First-principles data

With DFT (PBEsol), we obtain for Tl4SiC4 (P63mc) a volume of the conventional unit cell (Z = 2) of 306.1 Å³.
With r2SCAN+rVV10, we obtain for LaBi3O6 (P6/mmm) a volume of the conventional unit cell of 338.8 Å³, a number of atoms in the cell of 20 and a volume per atom of 16.94 Å³.